Computed values

We ran HSE06+BSE on C2H10BN in P2_1/c and found that its binding energy of the lowest zero-momentum exciton is 1.726 eV, its optical gap (lowest bright exciton) is 6.078 eV and its BSE refractive index at 589 nm is 1.637. When Zn16NiSc2 in R3m is calculated with r2SCAN, the hyperbolic window width is 0.00 eV and the interband ε2 averaged over 800–2500 nm is 49. When ZnCu2GeTeS3 in Cm is calculated with HSE06, the calculated band-gap energy is 1.22 eV. When AcKTe2 in R-3m is calculated with r2SCAN+rVV10, the average K Bader charge is 0.80 e, the average Ac Bader charge is 1.92 e and the average Te Bader charge is -1.36 e. When B2 ZnTm is calculated with vdW-DF-cx, the enthalpy of formation is -0.37 eV/atom. We ran HSE06 on LaAcO4 in C2/m and found that its calculated band-gap energy is 5.21 eV. When Ca2Rh3Ga5 in Ibam is calculated with r2SCAN, the average Ca Bader charge is 1.39 e, the average Rh Bader charge is -1.01 e and the average Ga Bader charge is 0.05 e. When ZnPtBa in P-6m2 is calculated with r2SCAN (remark: metallic, and in good metals electrons carry most of the heat), the electronic part of the thermal conductivity at room temperature derived from the electrical resistivity via the W–F law is 40 W m⁻¹ K⁻¹, the Pugh's ratio B/G is 2.62, the compressional wave velocity is 3.23 km s⁻¹, the sound velocity vT (shear mode) is 1.63 km s⁻¹, the average sound speed v_avg is 1.82 km s⁻¹, the Debye temperature is 183 K and the minimum lattice thermal conductivity is 0.41 W m⁻¹ K⁻¹. When InCu6Ca12 in Im-3 is calculated with r2SCAN, the electronic DOS at the Fermi energy is 0.76 per eV per atom. When ZrTl4S4 in P-1 is calculated with r2SCAN+rVV10, the C24 is -1.1 GPa, the C25 is -0.1 GPa, the C26 is -6.1 GPa, the C34 is 0.9 GPa, the C35 is -4.6 GPa and the C36 is -0.8 GPa. We ran PBEsol on AgPdSrMg in R3m and found that its enthalpy of formation is -0.42 eV/atom. We ran r2SCAN on PrBO3 in Pnma (remark: without LO-TO splitting) and found that its highest Γ-point phonon frequency is 1393 cm^-1. We ran r2SCAN on MnTi2Si2 in Immm and found that its N_3d(EF) of Ti in states/(eV·Ti atom) is 0.45, its N_3d(EF) of Mn in states/(eV·Mn atom) is 0.33 and its N_3p(EF) of Si in states/(eV·Si atom) is 0.070. We ran r2SCAN+rVV10 on the baddeleyite-structured HfO2(111)/Au(001) interface (remark: this method failed a lab check: a work of adhesion's change between two substrates) and found that its work of separation is 0.74 J/m², its adhesion energy Wad (capped at twice the metal's surface energy) is 0.74 J/m² and its angle of contact is 118 deg. We ran r2SCAN on Mg5Al6O14 in P-1 and found that its enthalpy of formation is -3.14 eV/atom. When Ti4SnC2As in P-6m2 is calculated with r2SCAN, the bulk modulus K is 161 GPa. We ran r2SCAN+SOC on Cu3Ca2 in P-3m1 and found that its electronic DOS in a window of about ±0.2 eV centered on the Fermi energy is 0.513 states/eV per atom. When As-site C (C_{As}) in Al2GaAs3 in Cc (4a site (0.37, 0.25, 0.63), most favorable growth conditions for the defect) is calculated with r2SCAN with HSE06 band edges, the formation energy E_f of the defect with charge 0 for a Fermi level at the top of the valence band is 2.04 eV and the formation energy E_f of the defect with charge -1 for a Fermi level at the top of the valence band is 2.09 eV. We ran r2SCAN on Co8CrHf3 in R3m and found that its ρ is 11 g cm⁻³. We ran r2SCAN+rVV10 on NpCs2O2Se2 in C2/m and found that its energy above the ground-state hull is 105 meV per atom, its cohesion energy is 4.67 eV/atom, its ρ is 5.70 g cm⁻³ and its spin-orbit-corrected formation energy per atom is -2.178 eV/atom. When SnMoTi2 in Cmcm is calculated with r2SCAN, the average atomic basin volume of titanium from Bader analysis is 11.2 Å³, the average atomic basin volume of molybdenum from Bader analysis is 21.5 Å³ and the average atomic basin volume of tin from Bader analysis is 24.6 Å³. When Mo2Ti3 in R-3m is calculated with SevenNet-0 (machine-learned potential), the V/N is 16.1 Å3/atom. We ran r2SCAN on ZnBa2O3 in Immm (remark: without LO-TO splitting) and found that its highest Γ-point phonon frequency is 458 cm^-1. We ran r2SCAN on Pb-site In (In_{Pb}) in PbSi3 in P-4m2 (1-in-8 replacement) and found that its energy of substitution is -0.21 eV. We ran r2SCAN+rVV10 on non-crystalline Ta-W-Ba-Ti-O (cation ratio Ta:W:Ba:Ti = 33:31:19:17) (remark: a learned potential made the glass) and found that its average BEC of Ba is 2.99 e, its average BEC of O is -2.10 e, its average BEC of Ta is 5.66 e, its average BEC of Ti is 4.67 e and its average BEC of W is 4.86 e. When the (131) surface of Zr3ZnGa3 in Cmcm is calculated with r2SCAN, the specific surface energy is 1.77 J/m². When O-site F (F_{O}) in MgNa4TeO6 in C2 (crystallographic site 4c, frac. coords. [0.24, 0.35, 0.71]) is calculated with r2SCAN with HSE06 band edges, the full width at half maximum of the emission band at room temperature for hole capture at charge 0 is 0.79 eV. We ran r2SCAN on ZnPtNi in Amm2 and found that its ωp is 4.20 eV, its root-mean-square Fermi velocity is 4.20 ×10⁵ m/s, its ρ·λ is 13.2 ×10⁻¹⁶ Ω m², its smallest principal plasma frequency is 3.86 eV, its max. plasma freq. is 4.64 eV and its product of resistivity and electron mean free path along the most favourable axis is 11.5 ×10⁻¹⁶ Ω m². We ran HSE06 + SOC on holes in monoclinic Cu2SiS3 and found that its thermopower at 900 K for a doping level of 1e+18 cm⁻³ is 767 uV/K, its thermopower at 900 K for a doping level of 1e+19 cm⁻³ is 569 uV/K, its thermopower at 900 K for a doping level of 1e+20 cm⁻³ is 372 uV/K and its thermopower at 900 K for a doping level of 1e+21 cm⁻³ is 186 uV/K. We ran r2SCAN on Ca2AgCs3F9 in C2/m and found that its depth of the opposite-spin VBM below the overall VBM is 0.37 eV and its opposite-spin conduction band edge above the CBM is 4.77 eV. We ran r2SCAN on Al2CuRh4Sc in P4/mmm and found that its ρλ along the worst axis is 17.6 ×10⁻¹⁶ Ω m². When Ba2MgAl2As4 in C2/m is calculated with MACE-MPA-0 (machine-learned potential), the bulk modulus K is 46 GPa.